Simulation summary

## NbMo2Si6 (C222)
r²SCAN results
unit cell volume (Z = 2): 246.5 Å³

## Ce3CI5 (P-1)
r²SCAN results
unit cell volume: 689.9 Å³
number of formula units Z: 2

## δ′-NbN (P63/mmc)
r2SCAN+rVV10 results
remark: doubtful: the pseudopotential, basis or grid may have caused an error
unit cell volume: 43.43 Å³
number of formula units Z: 2

## Rb2PbSnH2 (R3m)
r²SCAN results
unit cell volume (hexagonal axes, Z = 3): 555.5 Å³
volume per atom: 30.86 Å³